When orthorhombic CsCuZnS$_2$ (space group Cmme, no. 67) is calculated with r²SCAN+rVV10, the mean atoms-in-molecules (AIM) basin volume for Cs is 34.9 Å3, the mean atoms-in-molecules (AIM) basin volume for Cu is 17.0 Å3, the mean atoms-in-molecules (AIM) basin volume for Zn is 12.6 Å3 and the mean atoms-in-molecules (AIM) basin volume for S is 27.8 Å3.